DFT-r2SCAN gives Nb substituting for Ti (NbTi) in SrTiO₃ glass (avg. over sites) (remark: the same calculation in HSE06 failed its lab check; a learned potential made the glass) a charge-state transition level (0/+1) referenced to the VBM of 3.16 eV, an acceptor ionization energy (-1/0) of 3.55 eV and a charge-state transition level (-1/+1) referenced to the VBM of 3.35 eV.
r2SCAN+U shifted to the HSE06 gap gives PbFe₂(SeO₃)₄ [P1, triclinic] a direct absorption edge (α = 1 μm⁻¹) of 3.32 eV, a calculated excess of the optical onset over the energy gap of 0.09 eV, a direct absorption edge (α = 10 μm⁻¹) of 3.79 eV, an absorption coefficient at 589 nm from direct transitions of 0.00 per μm and an ideal solar cell efficiency η (thickness L = 0.5 μm, direct absorption) of 2.1 %.
B3PW91 gives Hg₆SeTe₅ [P4̄m2, tetragonal] a calculated lowest direct band-gap energy E_dir of 0.514 eV.
a dielectric-dependent hybrid+SOC gives PbHfO3/LaSc0.25Lu0.75O3 on La0.5Y0.5In0.75Lu0.25O3(001) (remark: this method failed a lab check: barrier for electrons) a conduction band step from PbHfO₃ to LaSc₀.₂₅Lu₀.₇₅O₃ of 2.376 eV.
r2SCAN with HSE06 band edges gives antisite Ge on the Mg sublattice (GeMg) in γ-Mg₂GeO₄ (remark: further charges may be stable) a charge-state transition level (0/+2) referenced to the VBM of 3.99 eV and a charge-state transition level (0/+2) under the CBM of 1.23 eV.
r2SCAN and r2SCAN+rVV10 predicts that Ca4Bi2O [I4/mmm] has a highest infrared-active longitudinal optical mode frequency of 374 cm^-1.
r2SCAN+U gives Sr₃Co₂WO₉ [C2/m, monoclinic] a magnetization of 0.26 T.
vdW-DF gives Mg₂Pb₄S₅Se [Pmm2, orthorhombic] a heat of formation of -0.97 eV/atom.